Computed values

Q: What does r2SCAN with HSE06's opening give for amorphous SiO<sub>2</sub>/largely crystalline HfO<sub>2</sub> with a mixed oxide layer of 75% Ac and 25% Pb (remark: a learned potential made the glass)?
A: The calculated energy gap of the slab is 4.533 eV.